DFT results

Calculations on SnCdAg<sub>2</sub>Te<sub>4</sub> (I-42m) with r2SCAN+rVV10 yield a density of 5.97 g/cc, an energy above the convex hull of competing phases of 26 meV atom⁻¹ and a cohesion energy of 2.87 eV per atom.
With r2SCAN+D3(BJ), we obtain for InPO (C2/m) a density of 4.697 g/cc, a mean NN distance of 2.159 angstrom, a unit-cell parameter a of 9.659 angstrom, a unit-cell parameter b of 3.363 angstrom, a cell parameter along the c axis of 8.030 angstrom and a β (conventional cell) of 118.7 °.
With r2SCAN+rVV10, we obtain for TiPbO<sub>4</sub> (P4/nbm) a density of 8.15 g/cc, an energy above the convex hull of competing phases of 228 meV atom⁻¹ and a cohesion energy of 5.21 eV per atom.
With r²SCAN, we obtain for IrAl<sub>2</sub>O<sub>6</sub> (Pnnm) a density of 6.36 g/cc and a cohesion energy of 5.53 eV per atom.
With r²SCAN, we obtain for Ag3SiO4 (P-43n) a density of 6.59 g/cc, an energy above the convex hull of competing phases of 35 meV atom⁻¹, a cohesion energy of 4.28 eV per atom and a DOS at the Fermi level of 0.44 per eV per atom.
Calculations on Pb<sub>3</sub>Mn<sub>10</sub>Si<sub>3</sub> (Cm) with r²SCAN yield a density of 7.57 g/cc, an energy above the convex hull of competing phases of 291 meV atom⁻¹ and a cohesion energy of 3.34 eV per atom.
Calculations on Hf<sub>4</sub>N (Pm-3m) with r²SCAN yield a density of 13.32 g/cc, an energy above the convex hull of competing phases of 82 meV atom⁻¹, a cohesion energy of 6.81 eV per atom and a DOS at the Fermi level of 0.86 per eV per atom.
With r²SCAN, we obtain for FeYBC (P4/nmm) a density of 5.55 g/cc.